DFT results

TiMoNbIr (F-43m) by HISS -> DOS near E$_F$ (about ±0.2 eV) 0.250 states/eV per atom, mean Fermi velocity ⟨v$_F$⟩ 2.990 10⁵ m/s
WPtNi$_2$ (No. 119), (100)-oriented surface, 5.5 Å film by vdW-DF3-opt1 -> DOS near E$_F$ (about ±0.2 eV) 1.037 states/eV per atom
AmOBr (americium oxybromide), 2D form, +0.75% biaxial strain in its plane by PBEsol (remark: doubtful) -> DOS near E$_F$ (about ±0.2 eV) 1.670 states/eV per atom, spin polarisation near the Fermi level 100 %
Ge$_4$SiC$_5$ (No. 8), +1.5% uniaxial strain along [010], other dimensions held by revTPSS (remark: doubtful) -> DOS near E$_F$ (about ±0.2 eV) 0.100 states/eV per atom
BaCoSi (P4/nmm), (100) surface, 5.8 Å film by r²SCAN+rVV10 -> DOS near E$_F$ (about ±0.2 eV) 0.616 states/eV per atom, maximum local spin moment 0.000 μB
NiPtGa<sub>2</sub>N (P4/mmm, No. 123), at 10 GPa by TM -> DOS near E$_F$ (about ±0.2 eV) 0.363 states/eV per atom
YAlSi$_2$ (No. 164) by HSE06 -> DOS near E$_F$ (about ±0.2 eV) 0.258 states/eV per atom
PdAuSnBi (No. 156), (11-20)-oriented surface, 8.6 Å film by r²SCAN -> DOS near E$_F$ (about ±0.2 eV) 0.475 states/eV per atom
Co$_2$In$_3$ (No. 164) by HISS -> DOS near E$_F$ (about ±0.2 eV) 0.284 states/eV per atom, spin polarisation near the Fermi level 10.47 %, maximum local spin moment 1.991 μB
Ca$_2$Au$_4$GaGe$_3$ (No. 115), -0.5% uniaxial strain along [001] by TPSS -> DOS near E$_F$ (about ±0.2 eV) 0.415 states/eV per atom
TiTaWPt (F-43m) by SCAN+rVV10 -> DOS near E$_F$ (about ±0.2 eV) 0.821 states/eV per atom, mean Fermi velocity ⟨v$_F$⟩ 3.603 10⁵ m/s
BaLaNi$_2$Ru$_2$Ge$_4$ (No. 21) by AM05 -> DOS near E$_F$ (about ±0.2 eV) 0.620 states/eV per atom